First-principles data

WC predicts that Fr2RbH3 (I4/mmm, tetragonal) ((100) plane strained biaxially by -3%) has a computed smallest direct gap of 1.942 eV.

r²SCAN+rVV10 predicts that LiLaBi2 (P4/nmm) has a field gradient Vzz (Li) of 0.00 ×10²¹ V/m², a field gradient Vzz (La) of 6.20 ×10²¹ V/m², a field gradient's asymmetry (La) of 0.00, a quadrupole coupling size (La) of 30.9 MHz and a highest NQR line (La) of 6.61 MHz.

DFT-LDA gives PdAuIn2 (Fm-3m, cubic) a bulk modulus of 130 GPa.

r²SCAN+rVV10 predicts that LaNbO4 (010) on a TbPO4 (110) substrate has a work of separation of 1.15 J/m², a shortest distance across of 2.23 Å and an interface dipole of -0.93 eV.

GW (G0W0@HSE06) gives Ca2Ga2O5 (Ima2) (+1% biaxial strain in the (001) plane) a computed smallest direct gap of 4.620 eV.

r²SCAN+rVV10 gives C14H10N2Se (C2/c, monoclinic) an electron mass (at 6° from c) of 4.3 m_e, an electron mass (at 6° from the normal to the bc plane) of 17 m_e and an electron mass (along b) of 30 m_e.

r²SCAN+rVV10 gives V5Si3 (101) on a PbSb2O6 (11-20) substrate (remark: this method failed a lab check: work of separation) a work of separation of 3.31 J/m².

HSE predicts that Pt5InGe (P4/mmm) has an elastic constant C33 of 290.8 GPa, an elastic constant C44 of 80.17 GPa, a Poisson's ratio (Hill average) of 0.344, a longitudinal speed of sound in a polycrystal of 4.270 km/s, a transverse speed of sound in a polycrystal of 2.080 km/s and an elastic Debye temperature of 274.6 K.

AM05 gives V2SiSb3 (P-4m2) a density of states within about 0.2 eV of the Fermi level of 0.629 states/eV per atom.

r²SCAN+U+rVV10 gives NaCrGe2Cl8 (P-1, triclinic) an other spins edge below the valence band top of 0.01 eV and an other spins edge above the conduction band bottom of 1.12 eV.

r²SCAN predicts that Y2MgAg2 (P4/mbm, tetragonal) has an interband ε2 (3 eV) of 6.9 and an interband ε2 (5 eV) of 5.4.

r²SCAN with HSE06 band edges predicts that a Tb substitutional on Sr in ordered Ba0.25Sr0.75F2 (Pm-3m, cubic) (under the most favorable growth conditions for the defect) (remark: further charges may be stable) has a formation energy with Fermi level in mid gap of -2.61 eV.

r²SCAN gives Zr6Bi2Te (Amm2, orthorhombic) a mean Bader basin volume (Zr) of 19.5 Å³, a mean Bader basin volume (Bi) of 32.6 Å³ and a mean Bader basin volume (Te) of 29.3 Å³.

WC predicts that Y2Ru3Cu (R-3m, rhombohedral) ((0001) plane strained biaxially by +3.6%) has a density of states within about 0.2 eV of the Fermi level of 1.199 states/eV per atom.

r²SCAN+rVV10 predicts that Ag (100) on a PbBrF (001) substrate has a shortest distance across of 3.08 Å and an interface dipole of 0.0616 eV.

HSE predicts that BaSnGeSbAs (P42, tetragonal) has a formation energy of -0.5 eV per atom.

HISS gives Rh4As4SO3 (Cm, monoclinic) a computed band gap of 1.7 eV.

GGA-PBEsol predicts that CuCo2GaTe4 (I-42m, tetragonal) (remark: not the ground state; doubtful) has a formation energy of 0.0 eV per atom.

r²SCAN gives Ti2Nb2C3 (C2/m, monoclinic) a product of λ and the phonons' mean square energy in r2SCAN, with any correction for spin-orbit coupling of 671 meV², a logarithmic mean energy of the phonons that couple in r2SCAN, with any correction for spin-orbit coupling of 32.9 meV and a thermodynamic critical field at 0 K of 0 mT.

GGA-PBEsol gives AgGaGeSe4 (I-4) an electron effective mass of 0.13 electron masses.

HSE predicts that A15 V3Pt (Pm-3n) (at 1.5 GPa) has a density of states within about 0.2 eV of the Fermi level of 0.884 states/eV per atom.

HSE gives SmCuP2 (I4/mmm) a undoped Seebeck coefficient (a, 300 K) of 0 μV/K, a undoped Seebeck coefficient (a, 600 K) of -4 μV/K, a undoped Seebeck coefficient (a, 900 K) of -8 μV/K, a undoped Seebeck coefficient (c, 300 K) of 8 μV/K, a undoped Seebeck coefficient (c, 600 K) of 18 μV/K and a undoped Seebeck coefficient (c, 900 K) of 30 μV/K.

GGA-PBEsol predicts that Co2Cu4Al9 (P-3m1, trigonal) has a formation energy of -0.3 eV per atom.

PET-OMat-S (machine-learned potential) gives YRuPdSi2 (I-4m2) a volume of 17 Å³ per atom.

r²SCAN+rVV10 predicts that BaPdTe (P63/mmc, hexagonal) has a bulk over shear modulus of 2.05, a longitudinal sound speed of 3.66 km/s, a transverse sound speed of 1.99 km/s, a mean sound speed of 2.22 km/s, a Debye temperature of 216 K and a minimum lattice thermal conductivity of 0.45 W/(m K).

r²SCAN + SOC predicts that RaCoTeO6 (C2, monoclinic) has a magnetic anisotropy constant of 0.24 MJ/m³ and a magnetic anisotropy energy of 0.20 meV per magnetic atom.

r²SCAN+rVV10 shifted to the HSE06 gap gives Tl2NpO2Cl4 (C2/m, monoclinic) a refractive index at 589 nm (at 49° from a) of 2.00, a refractive index at 589 nm (along b) of 2.08 and a refractive index at 589 nm (at 39° from c) of 2.09.

r²SCAN with HSE06 band edges gives Mg on In's site in CrVO4-type InPO4 (Cmcm) (remark: further charges may be stable) a transition level above valence band (0/-1) of 1.54 eV and a transition level below conduction band (0/-1) of 2.92 eV.

r²SCAN+rVV10 predicts that NiPS3 (R-3, rhombohedral) (T/K = 600) has a lattice thermal conductivity of 4.2 W/(m K), an isotopically pure lattice thermal conductivity of 4.3 W/(m K), a lattice thermal conductivity in 100 nm grains of 3.2 W/(m K), a lattice thermal diffusivity of 2.0 mm²/s, an isochoric heat capacity of 2.14 MJ/(m³ K) and a heat capacity weighted anharmonic linewidth percent of frequency of 2.7.

GGA-PBEsol predicts that CaCdLaAg (P4mm, tetragonal) has a lowest optical phonon at the zone centre (negative if imaginary) of 76.03 cm⁻¹.

r²SCAN+U predicts that FeWO3F2 (Cmcm, orthorhombic) has an energy above hull of 6 meV/atom and a density of 5.96 g/cm³.

r²SCAN+U predicts that Sr2CoRhO5 (Cmc21) has a bulk modulus of 83 GPa.